r2SCAN gives CsCl-type LaZn in Pm-3m an electrons per atom (filled shells, La 5d) of 2.7, a band centre from the Fermi level (filled shells, La 5d) of -1.57 eV, an electrons per atom (filled shells, La 4f) of 0.2, a band centre from the Fermi level (filled shells, La 4f) of -0.96 eV, an electrons per atom (filled shells, Zn 3d) of 9.9 and a band centre from the Fermi level (filled shells, Zn 3d) of -7.19 eV. r2SCAN predicts that Ca₂Pd₄InSn in P-3m1 has an elastic constant (C11) of 144 GPa, an elastic constant (C12) of 71.7 GPa, an elastic constant (C13) of 38.9 GPa, an elastic constant (C33) of 78.2 GPa, an elastic constant (C44) of 28.4 GPa and an elastic constant (C14) of 1.6 GPa. r2SCAN gives the (11-20) facet of Ba₃Rh(CN)₃ in P6₃/m (terminated by N (out of BaN), with Ba, CN, Ba (out of BaN) and BaCN beneath, from the bulk band edges) a surface ionization energy of 1.87 eV. r2SCAN predicts that cubic ZrAl₃ (remark: doubtful) has a mean Fermi velocity of 7.497 10⁵ m/s. r2SCAN+rVV10 predicts that Cs₂Pu₂Cl₇ in Cmmm has a magnetic moment of 1.00 μB per atom. HSE06 gives Zn₂SiSe₄ in I-4 a calculated band gap of 2.82 eV. r2SCAN+rVV10 gives CaYNi₂ in R3m a field gradient Vzz (Ca) of -1.68 ×10²¹ V/m², a field gradient's asymmetry (Ca) of 0.00, a quadrupole coupling size (Ca) of 1.66 MHz, a highest NQR line (Ca) of 0.355 MHz, a field gradient Vzz (Y) of -0.05 ×10²¹ V/m² and a field gradient's asymmetry (Y) of 0.00. r2SCAN predicts that Ba₂SrTi₃O₉ in Cmm2 (remark: has imaginary modes) has a most imaginary phonon frequency of -111 cm-1 and a highest phonon frequency of 798 cm-1. r2SCAN predicts that MgZr₂N in R-3m has a shear modulus of 40.6 GPa, a Young's modulus of 107 GPa, a Poisson ratio of 0.32, a density of 5.08 g/cm³, a hydrostatic bulk modulus of 97.5 GPa and a universal anisotropy index of 8.9. r2SCAN gives ZrTa₂Si in Cmcm (remark: metallic, and in good metals electrons carry most of the heat) a bulk over shear modulus of 1.96, a longitudinal sound speed of 5.20 km/s, a transverse sound speed of 2.87 km/s, a mean sound speed of 3.20 km/s, a Debye temperature of 362 K and a minimum lattice thermal conductivity of 0.88 W/(m K). r2SCAN+rVV10 predicts that RbSb2Se4 in P-1 has an elastic constant (C44) of 22.1 GPa, an elastic constant (C55) of 11.0 GPa, an elastic constant (C66) of 12.9 GPa, an elastic constant (C14) of -0.7 GPa, an elastic constant (C15) of -1.9 GPa and an elastic constant (C16) of 9.4 GPa. CCSD(T) embedded in RPA+ predicts that vanadium diffusing interstitially in 3C-SiC (doubly positive, unpaired electrons: 3) (remark: If the spin changes on the way, to 1 unpaired electrons, the barrier in r2SCAN could be as low as 2.49 eV; If the spin changes on the way, to 1 unpaired electrons, the barrier in HSE06 could be as low as 2.58 eV; The program warned of embedding_open_shell_cut and embedding_orbital_count_uncertain; this method missed its lab check) has a migration barrier (in all three dimensions) of 3.17 eV. HSE06 gives C on Si's site in amorphous Al2SiO5 (mean over sites) (remark: this method missed its lab check; a learned potential made the glass; HSE06 spreads holes too much in silica; often inside a band) a vertical level above valence band (charge -1 to -2) of 7.02 eV and a vertical level below conduction band (charge -1 to -2) of -1.28 eV. r2SCAN + SOC gives electron transport in Sb₂Te₂S in R-3m (remark: The undoped crystal's own electrons and holes change the coefficient by 10 μV/K or more up to 10¹⁸ per cm³ at 300 K, up to 10¹⁹ at 600 K and up to 10¹⁹ at 900 K, and the second set's often at heavier doping and lower temperature too. Those values hang on the gap, and on giving electrons and holes the same relaxation time. r2SCAN usually makes a gap too narrow. HSE06 gives these bands a gap of 0.15 eV) a highest power factor over relaxation time (600 K) of 19 ×10¹⁰ W/(m K² s) and a highest power factor over relaxation time (900 K) of 44 ×10¹⁰ W/(m K² s). r2SCAN gives Ba2MoO5 in I4mm a mean Bader charge (Ba) of 1.62 e, a mean Bader charge (Mo) of 2.68 e and a mean Bader charge (O) of -1.18 e. r2SCAN predicts that KZn₁₃ in Fm-3c (remark: metallic, and in good metals electrons carry most of the heat) has a bulk over shear modulus of 1.25, a longitudinal sound speed of 4.92 km/s, a transverse sound speed of 3.06 km/s, a mean sound speed of 3.37 km/s, a Debye temperature of 398 K and a minimum lattice thermal conductivity of 0.97 W/(m K). r2SCAN and HSE06 gives Y₃ReO₇ in C222₁ a strongest infrared line of 311 cm-1, a strongest infrared line's intensity of 1866 km/mol, a total infrared intensity of 11810 km/mol and a highest polar longitudinal frequency of 813 cm-1. r2SCAN predicts that Sc₆WO₁₂ in R-3 has a specific heat at 300 K of 0.560 J/(g K). r2SCAN predicts that Zr₂Co₃Ge in P6₃/mmc has a plasma frequency of 2.21 eV, a rms Fermi velocity of 1.88 ×10⁵ m/s, a resistivity times mean free path of 20.4 ×10⁻¹⁶ Ω m², a lowest plasma frequency of 1.94 eV, a highest plasma frequency of 2.67 eV and a resistivity times mean free path along best axis of 14.3 ×10⁻¹⁶ Ω m². r2SCAN gives KZn₂AcF₈ in I-4 an energy above hull of 74 meV/atom, a cohesive energy of 4.48 eV/atom, a density of 4.88 g/cm³ and a formation energy with spin-orbit coupling of -3.279 eV/atom. HSE06 + SOC predicts that holes in AgNbS₃ in Cmcm has a highest power factor over relaxation time (with a coefficient of at least 100 microvolt per K, 600 K) of 10 ×10¹⁰ W/(m K² s) and a highest power factor over relaxation time (with a coefficient of at least 100 microvolt per K, 900 K) of 22 ×10¹⁰ W/(m K² s). AM05 gives D03 Fe₃Ga an isotropic shear modulus of 81.3 GPa, an isotropic Young's modulus of 216 GPa, an isotropic Poisson's ratio of 0.327, an elastic constant C11 of 246 GPa, an elastic constant C12 of 188 GPa and an elastic constant C13 of 188 GPa. r2SCAN+U+rVV10 predicts that MgVCl₄ in P2/m has a mean spins with what they induce (V) of 3 μB. r2SCAN gives Ca₂PtGeSi₂ in Fmmm an electrons per atom (filled shells, Pt 5d) of 9.2, a band centre from the Fermi level (filled shells, Pt 5d) of -3.52 eV, an electrons per atom (filled shells, Ge 4s) of 1.5, a band centre from the Fermi level (filled shells, Ge 4s) of -8.88 eV, an electrons per atom (filled shells, Ge 4p) of 3.4 and a band centre from the Fermi level (filled shells, Ge 4p) of -2.97 eV.